r²SCAN predicts that intermetallic Ca3Ru in R-3m has a magnetic moment of 0.00 μB per formula unit. r²SCAN gives the barium silver oxide BaAg4O3 in Pbcn a magnetic moment of 0.00 μB per formula unit. r²SCAN+rVV10 gives V3Te2Se in R-3m a magnetic moment of 0.00 μB per formula unit. HSE06+D3 predicts that CuIn3Sb2Te2 in P-4m2 has a magnetic moment of 0.00 μB per formula unit. r²SCANh predicts that CaCoS2O8 in C2/m (remark: other calculations of this phase find no net moment) has a magnetic moment of 3.0 μB per formula unit. r²SCAN gives Sc4NTe3 in Cmmm a magnetic moment of 0.33 μB per formula unit. r²SCAN gives Cu2GaAlTe2S2 in C2 a magnetic moment of 0.00 μB per formula unit. r²SCAN gives LiIr2P2 in P3121 a magnetic moment of 0.00 μB per formula unit. vdW-DF-cx gives intermetallic ZnGaAl2 in P4/mmm a magnetic moment of 0.00 μB per formula unit. r²SCAN+U+rVV10 predicts that the manganese iodide MnI2 in Pna21 has a magnetic moment of 0.00 μB per formula unit. r²SCAN gives KInO2 in R-3m a magnetic moment of 0.00 μB per formula unit. r²SCAN+rVV10 gives Tm2GeTe4 in Pc (remark: 4f moments left out) a magnetic moment of 0.00 μB per formula unit. r²SCAN predicts that the lanthanum cobalt silicide La2CoSi in P21/m has a magnetic moment of 0.00 μB per formula unit. r²SCAN+U gives the manganese tungsten oxide MnW7O24 in P-1 (remark: the magnetic order is undecided) a magnetic moment of 1.00 μB per formula unit. r²SCAN gives Hf2TeO6 in Aea2 a magnetic moment of 0.00 μB per formula unit. r²SCAN predicts that Fe7Co in Im-3m has a magnetic moment of 20.18 μB per formula unit. r²SCAN predicts that intermetallic CoRh5Al4 in P4/mmm has a magnetic moment of 2.99 μB per formula unit. r²SCAN gives IrCuGa2 in P4/mmm a magnetic moment of 0.00 μB per formula unit. r²SCAN gives the scandium telluride Sc3Te in P21/m a magnetic moment of 0.00 μB per formula unit. r²SCAN+U predicts that Cu5O2(PO4)2 in P-1 has a magnetic moment of 0.00 μB per formula unit. GGA-PBE predicts that K3Ta3O6(BO3)2 in P-62m has a magnetic moment of 0.00 μB per formula unit. r²SCAN+U gives BiCoSeO6 in P-31c a magnetic moment of 0.00 μB per formula unit. r²SCAN+U predicts that the rubidium cerium fluoride Rb5Ce2F12 in C2/m has a magnetic moment of 1.00 μB per formula unit. r²SCAN gives BiMgSbO6 in P42nm a magnetic moment of 0.00 μB per formula unit.